Calculated properties

crystal, symmetry, functional, result, lab value
perovskite CrTlO3, -, "PBEsol+DMFT at 600 K, paramagnetic", largest instantaneous local moment along one axis by DMFT 3.05 μB; paramagnet's largest lasting local moment along one axis by DMFT 2.9 μB; gap of the paramagnet by DMFT 0.5 eV, -
LaMnO3, Pnma, "PBEsol+DMFT at 600 K, paramagnetic", largest instantaneous local moment along one axis by DMFT 4.00 μB; paramagnet's largest lasting local moment along one axis by DMFT 3.9 μB; paramagnet's gap by DMFT 0.0 eV, band gap = 1.1 eV (perovskite)